Task: estimate the DFT (PBEsol) result for Fe₂Co₂Pd₅Au₃ (space group Cm, monoclinic).
Answer: ρ 13.21 g/cc, average nearest-neighbor distance 2.614 angstrom, cell parameter a 7.648 angstrom, b-axis length 7.726 angstrom, unit-cell edge length c 6.061 angstrom and angle between the a and c axes of the conventional cell 108.4 deg

Task: estimate the DFT (r2SCAN) result for Na₆(XeO₆)(O₂) (space group R3̄, rhombohedral).
Answer: ρ 3.23 g/cc, energy above the lowest-energy combination of other phases 138 meV/atom and cohesive energy per atom 2.79 eV atom⁻¹

Task: estimate the DFT (r2SCAN) result for AgCu3Ga2 (space group P3m1).
Answer: ρ 8.700 g/cc, average nearest-neighbor distance 2.588 angstrom, cell parameter a 2.758 angstrom, unit-cell edge length c 12.69 angstrom and mean distance d_avg of the 12 nearest atoms from the Ga site 2.708 angstrom

Q: What does DFT (r2SCAN) give for Nb₂InSn (space group Pm, monoclinic)?
A: The ρ is 8.07 g/cc, the energy above the lowest-energy combination of other phases is 60 meV/atom, the cohesive energy per atom is 4.75 eV atom⁻¹ and the density of states at the Fermi level is 0.91 per eV per atom.

Task: estimate the DFT (r2SCAN) result for Zn₃ZrTi₂N₆ (space group P31m, trigonal).
Answer: ρ 5.789 g/cc, average nearest-neighbor distance 1.990 angstrom, cell parameter a 5.443 angstrom, unit-cell edge length c 5.223 angstrom, avg. distance from Zr to its 6 NNs 2.196 angstrom and avg. distance from Ti to its 6 NNs 2.117 angstrom

Q: What does DFT (r2SCAN) give for CsNbB₂O₆ (space group Pmn2₁, orthorhombic)?
A: The ρ is 3.86 g/cc, the energy above the lowest-energy combination of other phases is -12 meV/atom and the cohesive energy per atom is 6.37 eV atom⁻¹.

Task: estimate the DFT (r2SCAN) result for Co₃Ga₂Sb₂ (space group Immm, orthorhombic).
Answer: ρ 8.67 g/cc, energy above the lowest-energy combination of other phases 259 meV/atom, cohesive energy per atom 3.47 eV atom⁻¹ and density of states at the Fermi level 0.38 per eV per atom

Q: What does r2SCAN+rVV10 give for Sn2CdGeSeSTe2 (space group Pm) (2 + 2 superlattice)?
A: The ρ is 6.005 g/cc, the average nearest-neighbor distance is 2.741 angstrom, the cell parameter a is 4.411 angstrom, the b-axis length is 4.186 angstrom, the unit-cell edge length c is 23.69 angstrom and the angle between the a and c axes of the conventional cell is 94.37 deg.